r²SCAN gives Ca8NiAu2 (C2/m) a Ca–Ni nearest-neighbor distance of 2.72 Å and a Ca–Au nearest-neighbor distance of 2.96 Å.
r²SCAN+rVV10 gives Au(O2)F (C2221) a shortest O–O distance of 1.32 Å, an Au–O nearest-neighbor distance of 1.99 Å and an Au–F nearest-neighbor distance of 2.08 Å.
r²SCAN predicts that Au2CaSn (P63/mmc, No. 194) has an Au–Sn nearest-neighbor distance of 2.87 Å and a Ca–Au nearest-neighbor distance of 3.09 Å.
r²SCAN predicts that AlCuMg3PdY3 (P-6, No. 174) has a Mg–Cu nearest-neighbor distance of 2.70 Å, a Mg–Al nearest-neighbor distance of 2.94 Å and an Y–Pd nearest-neighbor distance of 2.96 Å.
r²SCAN predicts that CaCuSSe2Tb (Cmcm, No. 63) has a Cu–S nearest-neighbor distance of 2.38 Å, a Cu–Se nearest-neighbor distance of 2.45 Å, a Tb–S nearest-neighbor distance of 2.79 Å and a Ca–S nearest-neighbor distance of 2.89 Å.
r²SCAN predicts that Ge5Nb4Ti2 (Ibam, No. 72) has a Nb–Ge nearest-neighbor distance of 2.58 Å, a Ti–Ge nearest-neighbor distance of 2.59 Å and a shortest Ge–Ge distance of 2.60 Å.
r²SCAN+rVV10 gives NaCd2AlSe4 (I-42m) an Al–Se nearest-neighbor distance of 2.38 Å, a Cd–Se nearest-neighbor distance of 2.66 Å and a Na–Se nearest-neighbor distance of 2.80 Å.
r²SCAN gives Ac2MgSnO6 (P21/c) a Sn–O nearest-neighbor distance of 2.06 Å, a Mg–O nearest-neighbor distance of 2.08 Å and an Ac–O nearest-neighbor distance of 2.52 Å.
r²SCAN predicts that Ag2MgZn6 (Immm, No. 71) has a shortest Zn–Zn distance of 2.54 Å, an Ag–Zn nearest-neighbor distance of 2.69 Å and a Mg–Zn nearest-neighbor distance of 2.83 Å.
r²SCAN predicts that Na2CaPbF6 (R3) has a Na–F nearest-neighbor distance of 2.22 Å, a Ca–F nearest-neighbor distance of 2.27 Å and a Pb–F nearest-neighbor distance of 2.45 Å.
r²SCAN+rVV10 gives Ta2SiTe4 (P21/c) a Si–Te nearest-neighbor distance of 2.71 Å and a Ta–Si nearest-neighbor distance of 2.74 Å.
r²SCAN+rVV10 predicts that C14H23NOSi (P-1) has a H–C nearest-neighbor distance of 1.09 Å, a N–C nearest-neighbor distance of 1.16 Å, a C–O nearest-neighbor distance of 1.41 Å and a Si–O nearest-neighbor distance of 1.67 Å.
r²SCAN+rVV10 predicts that La4As3Se (Pmmm) has a La–As nearest-neighbor distance of 3.03 Å and a La–Se nearest-neighbor distance of 3.07 Å.
r²SCAN gives CaMgZn (P21/c, No. 14) a shortest Zn–Zn distance of 2.57 Å, a Mg–Zn nearest-neighbor distance of 2.81 Å and a Ca–Zn nearest-neighbor distance of 3.11 Å.
r²SCAN predicts that Ga4Pd2RhY (R-3m, No. 166) has a Pd–Ga nearest-neighbor distance of 2.56 Å, a Rh–Ga nearest-neighbor distance of 2.59 Å and an Y–Ga nearest-neighbor distance of 3.00 Å.
r²SCAN gives BaLaCuRuO6 (P1) a Ru–O nearest-neighbor distance of 1.94 Å, a Cu–O nearest-neighbor distance of 1.97 Å, a La–O nearest-neighbor distance of 2.46 Å and a Ba–O nearest-neighbor distance of 2.68 Å.
r²SCAN predicts that Cu5NbPd4 (P-1, No. 2) has a shortest Cu–Cu distance of 2.59 Å, a Nb–Pd nearest-neighbor distance of 2.60 Å and a Pd–Cu nearest-neighbor distance of 2.61 Å.
r²SCAN+rVV10 predicts that P (elemental phosphorus) (P-3m1, No. 164) has a shortest P–P distance of 2.25 Å.
r²SCAN gives NiAs-type manganese monoantimonide a Mn–Sb nearest-neighbor distance of 2.80 Å.
r²SCAN predicts that Cl3OPu2 (C2/m, No. 12) has a Pu–O nearest-neighbor distance of 2.31 Å and a Pu–Cl nearest-neighbor distance of 2.82 Å.
r²SCAN predicts that inverse Heusler CoMn2Si has a Mn–Co nearest-neighbor distance of 2.44 Å, a shortest Mn–Mn distance of 2.44 Å and a Mn–Si nearest-neighbor distance of 2.44 Å.
r²SCAN+rVV10 gives SbTeSe (C2/m) a Sb–Se nearest-neighbor distance of 2.56 Å and a shortest Te–Te distance of 2.80 Å.
r²SCAN gives La6CN3F2 (C2/m) a La–N nearest-neighbor distance of 2.52 Å, a La–C nearest-neighbor distance of 2.65 Å and a La–F nearest-neighbor distance of 2.74 Å.
r²SCAN+U+rVV10 gives Cl5MnPbTl (C2/c, No. 15) a Mn–Cl nearest-neighbor distance of 2.37 Å, a Pb–Cl nearest-neighbor distance of 2.78 Å and a Tl–Cl nearest-neighbor distance of 3.02 Å.
r²SCAN+rVV10 gives NH4MgPO4·6H2O (Pmn21, No. 31) a H–O nearest-neighbor distance of 0.98 Å, a N–H nearest-neighbor distance of 1.02 Å, a P–O nearest-neighbor distance of 1.54 Å and a Mg–O nearest-neighbor distance of 2.04 Å.
r²SCAN gives K3NpF6 (P21/c) a Np–F nearest-neighbor distance of 2.30 Å and a K–F nearest-neighbor distance of 2.55 Å.
r²SCAN gives Ni6TiZn5 (P2/m, No. 10) a Ni–Zn nearest-neighbor distance of 2.48 Å and a Ti–Ni nearest-neighbor distance of 2.50 Å.
r²SCAN gives Ir2O12Sr6Zn (C2/m, No. 12) an Ir–O nearest-neighbor distance of 1.90 Å, a Zn–O nearest-neighbor distance of 2.05 Å and a Sr–O nearest-neighbor distance of 2.39 Å.
r²SCAN predicts that Co2Pd (Pnma) has a shortest Co–Co distance of 2.49 Å and a Co–Pd nearest-neighbor distance of 2.57 Å.
r²SCAN gives La2Ni4Al5 (Fmmm) a Ni–Al nearest-neighbor distance of 2.43 Å and a La–Ni nearest-neighbor distance of 3.06 Å.
r²SCAN+rVV10 predicts that LaNa3Sc2Se6 (C2/m, No. 12) has a Sc–Se nearest-neighbor distance of 2.74 Å, a Na–Se nearest-neighbor distance of 2.87 Å and a La–Se nearest-neighbor distance of 2.96 Å.
r²SCAN+rVV10 predicts that Rb3NdTb2Se6 (C2/m) has a Tb–Se nearest-neighbor distance of 2.90 Å, a Nd–Se nearest-neighbor distance of 2.96 Å and a Rb–Se nearest-neighbor distance of 3.38 Å.